Computed values

- Au2ZnAl2 (Pmmn): DFT-r2SCAN mean atomic volume 17.2 Å³/atom
- In2STe2 (Imm2): DFT-PBEsol mean atomic volume 32.1 Å³/atom
- RbPb2Br5 (I4/mcm): r2SCAN+rVV10 and r2SCAN electron Fröhlich coupling constant 4.31, stabilisation energy of the electron polaron 67 meV, Frohlich coupling strength for holes 6.74, average longitudinal optical (LO) phonon energy 15 meV
- Li3PrSb2 (P-3m1): DFT-HSE06 intrinsic σ/τ along the a axis at 300 K 0.32 ×10¹⁸ per Ω m s, intrinsic σ/τ along the a axis at 600 K 1.8 ×10¹⁸ per Ω m s, intrinsic σ/τ along the a axis at 900 K 4.4 ×10¹⁸ per Ω m s, undoped electrical conductivity over relaxation time along the c axis at 300 K 0.75 ×10¹⁸ per Ω m s, undoped electrical conductivity over relaxation time along the c axis at 600 K 3.9 ×10¹⁸ per Ω m s, undoped electrical conductivity over relaxation time along the c axis at 900 K 8.0 ×10¹⁸ per Ω m s
- Ca2TiSnSi2O10 (P-1): DFT-r2SCAN r.m.s. amplitude of vibration of calcium parallel to the a axis at 298 K 0.091 Å, √⟨u_b²⟩ of Ca at 298 K 0.082 Å, rms displacement of Ca along c at 298 K 0.174 Å, r.m.s. amplitude of vibration of titanium parallel to the a axis at 298 K 0.069 Å, √⟨u_b²⟩ of Ti at 298 K 0.065 Å, rms displacement of Ti along c at 298 K 0.059 Å
- gamma-manganese oxyhydroxide (P21/c): r2SCAN+U magnetic moment per atom 0.00 μ_B/atom
- 1T'-tungsten ditelluride (P21/m): r2SCAN+rVV10 ⟨q_Bader⟩(W) 0.68 e, ⟨q_Bader⟩(Te) -0.34 e
- CaLa2Pt (R3m): DFT-r2SCAN mean atomic volume 38.0 Å³/atom